Simulation summary

DFT (PBEsol) run on ordered Hf0.5Ti1.5BiP(11-20) surface (space group No. 156), 3.7 Å slab finished: surface energy = 1.22 J/m²
HSE06 hybrid DFT run on Sc4SbTe3 (space group I4/mmm), (100) surface, 5.8 Å film (remark: doubtful: it includes the strain energy of another functional's geometry) finished: surface energy = 0.30 J/m²
HSE06 hybrid DFT run on La3Cu2Zn7(100) surface (space group No. 12), 4.4 Å slab (remark: doubtful: it includes the strain energy of another functional's geometry) finished: surface energy = 0.99 J/m²
DFT (PBEsol) run on SrPtAg4(11-21) surface (space group No. 187) finished: surface energy = 1.02 J/m²